Task: estimate the r2SCAN result for CaLa3Rh4O14 (10-11) (R-3m, rhombohedral).
Answer: surface energy 1.0 J/m²

Task: estimate the r2SCAN+rVV10 result for Tl2PrNdS4 (P2/m, monoclinic).
Answer: mean Bader basin volume (Tl) 30.5 Å³, mean Bader basin volume (Pr) 19.9 Å³, mean Bader basin volume (Nd) 19.2 Å³ and mean Bader basin volume (S) 30.7 Å³

Q: What does r2SCAN give for Ba2Mn3As2O2 (I4/mmm, tetragonal)?
A: The percent change of axes for 1 percent of volume (a) is 0.23 and the percent change of axes for 1 percent of volume (c) is 0.54.

Q: What does r2SCAN with HSE06 band edges give for the Co interstitial in cubic diamond (C)?
A: The zero phonon line (hole capture at charge -1) is 2.68 eV and the emission width at 300 K (hole capture at charge -1) is 0.13 eV.

Task: estimate the r2SCAN+U+rVV10 result for RbPbCuCl5 (C2/c, monoclinic).
Answer: band centre from the valence band top (filled shells, Cu 3d) -3.71 eV, electrons per atom (filled shells, Cl 3p) 5.6 and band centre from the valence band top (filled shells, Cl 3p) -1.99 eV

Q: What does r2SCAN + spin-orbit coupling give for K3MnIn3Br8 (R-3m)?
A: The magnetic anisotropy constant is -0.0041 MJ/m³, the magnetic anisotropy energy is -0.014 meV per magnetic atom and the spin magnetisation is 0.11 T.

Q: What does r2SCAN+rVV10 give for BaPt2BiSb (P21/m, monoclinic)?
A: The reflectance (450 nm) is 39 %, the reflectance (550 nm) is 44 %, the reflectance (633 nm) is 48 % and the reflectance (650 nm) is 49 %.

Task: estimate the r2SCAN result for ZrCu3Zn2 (P63/mmc).
Answer: permittivity at 633 nm (ε1) -8.9 and permittivity at 633 nm (ε2) 17

Task: estimate the r2SCAN+rVV10 result for a neutral O-site vacancy (site 2 of 2) in Mn3WO6 (R3, rhombohedral) (40-atom cell).
Answer: net spin moment of the cell 20 μB and largest spin moment on one atom 4.325 μB

Q: What does r2SCAN give for Fr3ZnF6 (Fm-3m, cubic)?
A: The sizes of spin moments (with spin-orbit coupling, Zn) is 0.23 μB and the net spin moment (with spin-orbit coupling) is 0.94 μB per formula unit.

Task: estimate the r2SCAN with HSE06 band edges result for a Zn-on-Sr antisite defect in Sr2ZnS3 (Pnma, orthorhombic) (site 4c at 0.24 0.25 0.96, in the growth that favours it most) (remark: further charges may be stable).
Answer: formation energy with Fermi level in mid gap 1.35 eV

Task: estimate the r2SCAN+U result for Fe4O5 (C2).
Answer: density 4.81 g/cm³ and energy above competing phases 152 meV/atom

Q: What does r2SCAN give for CsCuH2F8 (C2/m)?
A: The energy above hull is 56 meV/atom, the cohesive energy is 2.98 eV/atom and the density is 3.16 g/cm³.

Q: What does r2SCAN+U give for V4O5F7 (P1, triclinic)?
A: The mean electron effective mass is 1.70 electron masses.

Q: What does r2SCAN+U give for Bi2ZnCrO6 (P1, triclinic)?
A: The quadrupole coupling size (Cr) is 26.6 MHz and the highest NQR line (Cr) is 14.1 MHz.

Q: What does r2SCAN give for TiTe (P63/mmc, hexagonal)?
A: The unscreened plasma energy of free electrons is 1.59 eV, the lowest plasmon is 17.76 eV, the sunlight absorbed by an opaque piece is 60 %, the daylight through a 10 nm film is 47 % and the mean interband ε2 from 800 to 2500 nm is 20.

Q: What does r2SCAN+rVV10 give for Ba6AsPo2I3 (C2/m)?
A: The resistivity times mean free path along worst axis is 39.2 ×10⁻¹⁶ Ω m².

Q: What does r2SCAN+U give for LiMoO2 (C2/m, monoclinic)?
A: The nearest neighbours (Mo–O) is 2.14 Å and the nearest neighbours (Li–O) is 2.15 Å.

Task: estimate the r2SCAN result for Pt2ZnGa3 (Pmc21).
Answer: plasma frequency 4.91 eV, rms Fermi velocity 8.89 ×10⁵ m/s, resistivity times mean free path 19.3 ×10⁻¹⁶ Ω m², lowest plasma frequency 3.78 eV, highest plasma frequency 6.37 eV and resistivity times mean free path along best axis 12.8 ×10⁻¹⁶ Ω m²

Task: estimate the r2SCAN+rVV10 with HSE06 band edges result for Er on In's site in MgIn2SnAs4 (I-42m) (in the growth that favours it most).
Answer: formation energy with Fermi level at valence band top (charge 0) 1.59 eV

Q: What does r2SCAN give for BaSr2Ga2Al3 (P63/mmc, hexagonal)?
A: The interband ε2 (3 eV) is 13 and the interband ε2 (5 eV) is 5.8.

Task: estimate the r2SCAN+rVV10 result for Tb5Br8 (C2/m).
Answer: net moment without 4f moments 0.50 μB per formula unit, magnetisation without 4f moments 0.015 T and spin polarisation at Fermi level percent without 4f moments 78

Q: What does r2SCAN give for Ir2ZrGe (Cmcm, orthorhombic)?
A: The mean Bader charge (Ir) is -1.02 e, the mean Bader charge (Zr) is 1.82 e and the mean Bader charge (Ge) is 0.23 e.

Q: What does r2SCAN+rVV10 give for Ba4O3 (R-3m, rhombohedral)?
A: The exfoliation energy is 68.2 meV/Å².